Sr2BiVO6 (space group Cmc21, #36), temperature: 300 by Boltzmann equation in PET-MAD, on a structure that the potential relaxed and DFT didn't => directionally averaged lattice contribution to the thermal conductivity at 300 K (MLFF + BTE) 1.74 W/m-K, largest eigenvalue of the κl tensor at 300 K (MLIP + BTE) 2.75 W/m-K, κL along the lowest-κ direction at 300 K (MLIP, BTE) 0.94 W/m-K, κL anisotropy (max/min) at 300 K from the phonon BTE with an ML potential 2.94, isotopically pure mean κL at 300 K (MLIP, BTE) 1.74 W/m-K, mean frequency-normalised phonon linewidth at 300 K from MLIP-based Boltzmann transport 3.3 %
ZnS (space group P63mc), temperature: 300 by Boltzmann equation in PET-MAD, on a structure that the potential relaxed and DFT didn't => directionally averaged lattice contribution to the thermal conductivity at 300 K (MLFF + BTE) 27.19 W/m-K, isotopically pure mean κL at 300 K (MLIP, BTE) 30.33 W/m-K, mean frequency-normalised phonon linewidth at 300 K from MLIP-based Boltzmann transport 1.8 %, off-diagonal fraction κOD/κL at 300 K (phonon Boltzmann transport, MLFF) 2 %, four-phonon scattering fraction for heat-carrying phonons at 300 K (BTE, MLIP) 19 %, cutoff MFP giving half of the total lattice thermal conductivity at 300 K by the BTE with a machine-learned force field 278.4 nm [measured: ZnS (phase not stated): thermal conductivity 0.27 W/(cm K) (300 K, pulse method)]
strontium fluoroiodide (space group P4/nmm, #129), temperature: 300 by Boltzmann equation in PET-MAD, on a structure that the potential relaxed and DFT didn't => directionally averaged lattice contribution to the thermal conductivity at 300 K (MLFF + BTE) 2.24 W/m-K, largest eigenvalue of the κl tensor at 300 K (MLIP + BTE) 3.07 W/m-K, κL along the lowest-κ direction at 300 K (MLIP, BTE) 0.58 W/m-K, κL anisotropy (max/min) at 300 K from the phonon BTE with an ML potential 5.33, isotopically pure mean κL at 300 K (MLIP, BTE) 2.24 W/m-K, mean frequency-normalised phonon linewidth at 300 K from MLIP-based Boltzmann transport 3.1 %
BaB2S4 (space group I422, #97), temperature: 300 by Boltzmann equation in PET-MAD, on a structure that the potential relaxed and DFT didn't => directionally averaged lattice contribution to the thermal conductivity at 300 K (MLFF + BTE) 9.42 W/m-K, largest eigenvalue of the κl tensor at 300 K (MLIP + BTE) 22.10 W/m-K, κL along the lowest-κ direction at 300 K (MLIP, BTE) 3.08 W/m-K, κL anisotropy (max/min) at 300 K from the phonon BTE with an ML potential 7.17, isotopically pure mean κL at 300 K (MLIP, BTE) 9.77 W/m-K, mean frequency-normalised phonon linewidth at 300 K from MLIP-based Boltzmann transport 1.7 %
LiNbO2 (space group P63/mmc), temperature: 300, grain: 20 by Boltzmann equation in PET-MAD, on a structure that the potential relaxed and DFT didn't => directionally averaged lattice contribution to the thermal conductivity at 300 K (MLFF + BTE) 12.91 W/m-K, largest eigenvalue of the κl tensor at 300 K (MLIP + BTE) 17.11 W/m-K, κL along the lowest-κ direction at 300 K (MLIP, BTE) 4.52 W/m-K, κL anisotropy (max/min) at 300 K from the phonon BTE with an ML potential 3.79, isotopically pure mean κL at 300 K (MLIP, BTE) 12.99 W/m-K, mean frequency-normalised phonon linewidth at 300 K from MLIP-based Boltzmann transport 2.4 %
BaZn2S3 (space group P-4m2), temperature: 300 by Boltzmann equation in PET-MAD, on a structure that the potential relaxed and DFT didn't => directionally averaged lattice contribution to the thermal conductivity at 300 K (MLFF + BTE) 3.24 W/m-K, largest eigenvalue of the κl tensor at 300 K (MLIP + BTE) 4.02 W/m-K, κL along the lowest-κ direction at 300 K (MLIP, BTE) 1.67 W/m-K, κL anisotropy (max/min) at 300 K from the phonon BTE with an ML potential 2.42, isotopically pure mean κL at 300 K (MLIP, BTE) 3.29 W/m-K, mean frequency-normalised phonon linewidth at 300 K from MLIP-based Boltzmann transport 2.4 %
bismuth telluride chloride (space group P63mc, #186), temperature: 300 by Boltzmann equation in PET-MAD (on a structure that the potential relaxed and DFT didn't) => directionally averaged lattice contribution to the thermal conductivity at 300 K (MLFF + BTE) 2.00 W/m-K, largest eigenvalue of the κl tensor at 300 K (MLIP + BTE) 2.70 W/m-K, κL along the lowest-κ direction at 300 K (MLIP, BTE) 0.50 W/m-K, κL anisotropy (max/min) at 300 K from the phonon BTE with an ML potential 5.15, isotopically pure mean κL at 300 K (MLIP, BTE) 2.00 W/m-K, mean frequency-normalised phonon linewidth at 300 K from MLIP-based Boltzmann transport 4.9 %
delafossite copper scandium oxide (space group R-3m, #166), temperature: 300 by Boltzmann equation in PET-MAD (on a structure that the potential relaxed and DFT didn't) => directionally averaged lattice contribution to the thermal conductivity at 300 K (MLFF + BTE) 25.40 W/m-K, largest eigenvalue of the κl tensor at 300 K (MLIP + BTE) 36.90 W/m-K, κL along the lowest-κ direction at 300 K (MLIP, BTE) 19.6 W/m-K, κL anisotropy (max/min) at 300 K from the phonon BTE with an ML potential 1.88, isotopically pure mean κL at 300 K (MLIP, BTE) 26.00 W/m-K, mean frequency-normalised phonon linewidth at 300 K from MLIP-based Boltzmann transport 1.4 %
CsGaS3 (space group P-1), temperature: 300 by Boltzmann equation in PET-MAD, on a structure that the potential relaxed and DFT didn't => directionally averaged lattice contribution to the thermal conductivity at 300 K (MLFF + BTE) 0.58 W/m-K, largest eigenvalue of the κl tensor at 300 K (MLIP + BTE) 1.08 W/m-K, κL along the lowest-κ direction at 300 K (MLIP, BTE) 0.29 W/m-K, κL anisotropy (max/min) at 300 K from the phonon BTE with an ML potential 3.73, isotopically pure mean κL at 300 K (MLIP, BTE) 0.59 W/m-K, mean frequency-normalised phonon linewidth at 300 K from MLIP-based Boltzmann transport 6.2 %
FeP2 (space group Pnnm), temperature: 300, grain: 50 by Boltzmann equation in PET-OMat (on a structure that the potential relaxed and DFT didn't) => directionally averaged lattice contribution to the thermal conductivity at 300 K (MLFF + BTE) 69.20 W/m-K, largest eigenvalue of the κl tensor at 300 K (MLIP + BTE) 79.20 W/m-K, κL along the lowest-κ direction at 300 K (MLIP, BTE) 63.8 W/m-K, κL anisotropy (max/min) at 300 K from the phonon BTE with an ML potential 1.24, isotopically pure mean κL at 300 K (MLIP, BTE) 70.90 W/m-K, mean frequency-normalised phonon linewidth at 300 K from MLIP-based Boltzmann transport 0.2 %
IrSbS (space group P21/c), temperature: 300 by Boltzmann equation in PET-MAD, on a structure that the potential relaxed and DFT didn't => directionally averaged lattice contribution to the thermal conductivity at 300 K (MLFF + BTE) 27.95 W/m-K, largest eigenvalue of the κl tensor at 300 K (MLIP + BTE) 29.49 W/m-K, κL along the lowest-κ direction at 300 K (MLIP, BTE) 25.46 W/m-K, κL anisotropy (max/min) at 300 K from the phonon BTE with an ML potential 1.16, isotopically pure mean κL at 300 K (MLIP, BTE) 28.43 W/m-K, mean frequency-normalised phonon linewidth at 300 K from MLIP-based Boltzmann transport 0.2 %
CsTlSnTe5 (space group I4/mcm, #140), temperature: 300 by Boltzmann equation in PET-MAD, on a structure that the potential relaxed and DFT didn't => directionally averaged lattice contribution to the thermal conductivity at 300 K (MLFF + BTE) 0.41 W/m-K, largest eigenvalue of the κl tensor at 300 K (MLIP + BTE) 0.61 W/m-K, κL along the lowest-κ direction at 300 K (MLIP, BTE) 0.31 W/m-K, κL anisotropy (max/min) at 300 K from the phonon BTE with an ML potential 1.92, isotopically pure mean κL at 300 K (MLIP, BTE) 0.41 W/m-K, mean frequency-normalised phonon linewidth at 300 K from MLIP-based Boltzmann transport 6.1 %
LaPaO4 (space group R-3m), temperature: 300 by Boltzmann equation in PET-MAD, on a structure that the potential relaxed and DFT didn't => directionally averaged lattice contribution to the thermal conductivity at 300 K (MLFF + BTE) 5.29 W/m-K, largest eigenvalue of the κl tensor at 300 K (MLIP + BTE) 6.60 W/m-K, κL along the lowest-κ direction at 300 K (MLIP, BTE) 4.64 W/m-K, κL anisotropy (max/min) at 300 K from the phonon BTE with an ML potential 1.42, isotopically pure mean κL at 300 K (MLIP, BTE) 5.29 W/m-K, mean frequency-normalised phonon linewidth at 300 K from MLIP-based Boltzmann transport 3.5 %
irarsite (IrAsS) (space group P213, #198), temperature: 300 by Boltzmann equation in PET-OMAD (on a structure that the potential relaxed and DFT didn't) => directionally averaged lattice contribution to the thermal conductivity at 300 K (MLFF + BTE) 37.20 W/m-K, largest eigenvalue of the κl tensor at 300 K (MLIP + BTE) 37.20 W/m-K, κL along the lowest-κ direction at 300 K (MLIP, BTE) 37.2 W/m-K, κL anisotropy (max/min) at 300 K from the phonon BTE with an ML potential 1.00, isotopically pure mean κL at 300 K (MLIP, BTE) 37.60 W/m-K, mean frequency-normalised phonon linewidth at 300 K from MLIP-based Boltzmann transport 0.3 %
K2CuVS4 (space group Fddd, #70), temperature: 300 by Boltzmann equation in PET-MAD, on a structure that the potential relaxed and DFT didn't => directionally averaged lattice contribution to the thermal conductivity at 300 K (MLFF + BTE) 0.60 W/m-K, largest eigenvalue of the κl tensor at 300 K (MLIP + BTE) 1.13 W/m-K, κL along the lowest-κ direction at 300 K (MLIP, BTE) 0.28 W/m-K, κL anisotropy (max/min) at 300 K from the phonon BTE with an ML potential 4.04, isotopically pure mean κL at 300 K (MLIP, BTE) 0.61 W/m-K, mean frequency-normalised phonon linewidth at 300 K from MLIP-based Boltzmann transport 7.5 %
YZnAsO (space group R-3m), temperature: 300 by Boltzmann equation in PET-MAD (on a structure that the potential relaxed and DFT didn't) => directionally averaged lattice contribution to the thermal conductivity at 300 K (MLFF + BTE) 5.40 W/m-K, largest eigenvalue of the κl tensor at 300 K (MLIP + BTE) 6.00 W/m-K, κL along the lowest-κ direction at 300 K (MLIP, BTE) 4.00 W/m-K, κL anisotropy (max/min) at 300 K from the phonon BTE with an ML potential 1.50, isotopically pure mean κL at 300 K (MLIP, BTE) 5.40 W/m-K, mean frequency-normalised phonon linewidth at 300 K from MLIP-based Boltzmann transport 2.7 %